Formula, Space group, Functional, BH_max limit [kJ/m³], Spin part of the magnetisation [T]
monoclinic intermetallic Co₄NiRh₂Pt₂, "C2/m, No. 12", r2SCAN+SOC, 276, 1.18